Calculated properties

## NiCu3 (R-3m)
DFT (PBEsol) results
unit cell volume (hexagonal axes): 132.3 Å³
number of atoms in the cell: 12

## LiCu3MnS4 (P-43m, No. 215)
r2SCAN meta-GGA results
cell volume V: 160.0 Å³
number of atoms in the cell: 9

## Ta5Mo (P-1, No. 2)
EAM (force field) results
volume of the conventional unit cell (6 atoms): 105.3 Å³
volume per atom: 17.55 Å³

## BiVO4 (P2/m, No. 10)
DFT (PBE) results
unit cell volume: 79.95 Å³
number of formula units Z: 1
volume per atom: 13.32 Å³

## KNaZnPb (Pmmn)
r²SCAN+rVV10 results
cell volume V (Z = 4): 497.1 Å³
volume per atom: 31.07 Å³

## Cd3O2S (Cc)
DFT (PBEsol) results
volume of the unit cell: 443.5 Å³
number of atoms in the cell: 24

## MnRuF8 (C222_1, No. 20)
r²SCAN+U results
unit cell volume: 620.8 Å³
number of formula units Z: 4
volume per atom: 15.52 Å³

## VAu2 (Cmcm)
revPBE+D3 results
volume of the conventional unit cell (12 atoms): 188.3 Å³

## Cd2GaAl2 (P2/m)
r2SCAN meta-GGA results
unit cell volume: 98.30 Å³
number of atoms in the cell: 5
volume per atom: 19.66 Å³

## Hf3Co3Ge2Si (P-62m, No. 189)
DFT (PBEsol) results
volume of the conventional unit cell (Z = 1): 129.6 Å³
volume per atom: 14.40 Å³

## CrF3 (R-3c, No. 167)
r2SCAN meta-GGA results
volume of the unit cell (hexagonal axes, Z = 6): 277.9 Å³

## NiRhH2 (R-3m)
r2SCAN meta-GGA results
unit cell volume (hexagonal axes, Z = 3): 86.40 Å³

## TiMgGa (P63/mmc)
HSEsol results
cell volume V (Z = 2): 99.11 Å³
volume per atom: 16.52 Å³

## LaLuO3 (P2_1/m, No. 11)
r2SCAN meta-GGA results
unit-cell volume (10 atoms): 145.1 Å³
volume per atom: 14.51 Å³

## Ga3AlP3Sb (Pmm2)
PW91 results
unit cell volume: 182.8 Å³
number of formula units Z: 1
volume per atom: 22.85 Å³

## BiAsTe3 (Cm, No. 8)
PET-OMat-S+D3(BJ) (machine-learned potential) results
unit cell volume: 624.5 Å³
number of formula units Z: 4

## Sb4Se3 (Pnma, No. 62)
DFT-LDA results
unit cell volume: 791.7 Å³
number of atoms in the cell: 28

## AuBiSe2 (R-3m)
DFT (PBEsol) results
cell volume (hexagonal axes): 280.1 Å³
number of formula units Z: 3
volume per atom: 23.34 Å³

## RbLiZrF6 (P312, No. 149)
r²SCAN+rVV10 results
conventional cell volume: 150.7 Å³
number of atoms in the cell: 9

## Rb2Ca2Cl5Br (Cmmm, No. 65)
rev-vdW-DF2 results
volume of the conventional unit cell: 634.0 Å³
number of formula units Z: 2

## Sn2GeSi5 (P3m1, No. 156)
DFT (PBEsol) results
volume of the unit cell: 186.0 Å³
number of formula units Z: 1
volume per atom: 23.25 Å³

## GaSi2VO8 (I-4m2)
DFT (PBE) results
volume of the unit cell: 231.4 Å³
number of formula units Z: 2
volume per atom: 9.643 Å³

## hcp Os
revTPSS results
cell volume: 27.72 Å³
number of atoms in the cell: 2

## CaIn2As2 (P6_3/mmc, No. 194)
r²SCAN+rVV10 results
unit-cell volume (10 atoms): 264.5 Å³